Q: What does r2SCAN with HSE06 band edges give for a Ce-for-Li substitution in lithiowodginite (LiO8Ta3) (in the growth that favours it most) (remark: further charges may be stable)?
A: The energy of defect formation with the Fermi level at the gap centre is -2.74 eV.

Q: What does r2SCAN with HSE06 band edges give for Ge on the Mg site in diopside-type CaGe2MgO6 (in the growth that favours it most) (remark: further charges may be stable)?
A: The energy of defect formation with the Fermi level at the gap centre is -0.25 eV.

Q: What does r2SCAN with HSE06 band edges give for K vacancy in KSi2P3 (space group C2/c) (site 8f at 0.08 0.19 0.07, in the growth that favours it most) (remark: further charges may be stable)?
A: The energy of defect formation with the Fermi level at the gap centre is 0.61 eV.

Q: What does r2SCAN+rVV10 with HSE06 band edges give for interstitial H in SbPS4 (space group P-1) (in the growth that favours it most)?
A: The energy of defect formation with the Fermi level at the gap centre is 1.18 eV.